Computed values

1. magnesium platinum silicide (MgPtSi2) (P2_1/m, no. 11): r²SCAN unit cell volume 133.4 Å³, number of atoms in the cell 8
2. sodium strontium iridium hydride (NaSrIrH6) (F-43m, no. 216): LDA unit cell volume (Z = 4) 391.4 Å³
3. ruthenium mercury carbide (Ru3HgC) (R-3m, no. 166): GGA-PBE unit cell volume (hexagonal axes) 207.4 Å³, number of atoms in the cell 15
4. WRb2O2F4 (Ama2, no. 40): r²SCAN unit cell volume 605.2 Å³, number of atoms in the cell 36
5. ReSnS2Se2 (P-6m2, no. 187): LDA unit cell volume (Z = 1) 122.5 Å³, volume per atom 20.42 Å³
6. AlIn2NAs2 (Imm2, no. 44): LDA unit cell volume 247.5 Å³, number of formula units Z 2
7. intermetallic Ti3NbCoAl5 (P4mm, no. 99): GGA-PBEsol unit cell volume 149.7 Å³, number of formula units Z 1, volume per atom 14.97 Å³
8. AlYPAs (Cc, no. 9): GGA-PBEsol unit cell volume (Z = 4) 343.4 Å³
9. Ni2Pd2Fe6CoMn (Pm, no. 6): GGA-PBEsol (remark: doubtful) unit cell volume (Z = 1) 139.4 Å³, volume per atom 11.62 Å³
10. B1 cerium monosulfide: GGA-PBE unit cell volume (8 atoms) 183.8 Å³
11. ordered In2Sc0.5Al0.5YN4 (P3m1, no. 156): PET-OMat-S (machine-learned potential) unit cell volume (16 atoms) 252.4 Å³, volume per atom 15.78 Å³
12. hafnium aluminum carbide (Hf3Al4C6) (R-3m, no. 166): r²SCAN unit cell volume (hexagonal axes, 39 atoms) 464.5 Å³, volume per atom 11.91 Å³
13. lithium strontium nickel nitride (Li2Sr2Ni2N3) (I4/mmm, no. 139): r²SCAN unit cell volume 291.8 Å³, number of formula units Z 2
14. PbSnSSe (P2/m): optB88-vdW unit cell volume (8 atoms) 218.6 Å³
15. intermetallic YTiPd6 (P4/mmm, no. 123): r²SCAN unit cell volume 127.5 Å³, number of atoms in the cell 8
16. Pd4SeS7 (R3): PET-OMat-S (machine-learned potential) unit cell volume (hexagonal axes) 646.6 Å³, number of formula units Z 3
17. YScFe4 (F-43m): r²SCAN unit cell volume 374.6 Å³, number of formula units Z 4, volume per atom 15.61 Å³
18. hcp yttrium (P6_3/mmc, no. 194): GGA-PBE unit cell volume (2 atoms) 65.37 Å³
19. K2CaPbO4 (P2/m): GGA-PBEsol unit cell volume 124.5 Å³, number of formula units Z 1
20. AlMn8Ca8Si7O32 (P1, no. 1): HSE06 unit cell volume (56 atoms) 715.1 Å³
21. Sr2Ge4Sb3As (Cm): AM05 unit cell volume (20 atoms) 542.0 Å³, volume per atom 27.10 Å³
22. (C2H4O)2(Cl2) (P-1): r²SCAN+D4 unit cell volume (Z = 1) 179.7 Å³
23. BeSiS3 (I-42d, no. 122): r²SCAN unit cell volume (Z = 8) 725.6 Å³, volume per atom 18.14 Å³
24. YbCs2BrCl3 (Cmmm, no. 65): r²SCAN unit cell volume (28 atoms) 1004 Å³
25. TaCoGe (Pnma): r²SCAN unit cell volume (12 atoms) 165.5 Å³
26. titanium molybdenum sulfide (Ti15MoS32) (R-3m, no. 166): r²SCANh unit cell volume (hexagonal axes, Z = 3) 2837 Å³
27. C3H3BrN2O3 (P2_1/m, no. 11): LDA unit cell volume 252.5 Å³, number of formula units Z 2, volume per atom 10.52 Å³
28. potassium copper mercury iodide (KCuHgI4) (P222, no. 16): GGA-PBE unit cell volume 336.1 Å³, number of formula units Z 1
29. magnesium manganese oxide (MgMnO3) (R-3, no. 148): r²SCAN+rVV10 unit cell volume (hexagonal axes, Z = 6) 286.5 Å³, volume per atom 9.550 Å³
30. Y3AsTe2 (P-3m1): LDA unit cell volume 156.2 Å³, number of atoms in the cell 6, volume per atom 26.04 Å³
31. ZrGe3O8 (Pm): GGA-PBE unit cell volume 180.9 Å³, number of atoms in the cell 12
32. magnesium gallium telluride (MgGa2Te4) (I-42m, no. 121): r²SCAN unit cell volume (14 atoms) 453.3 Å³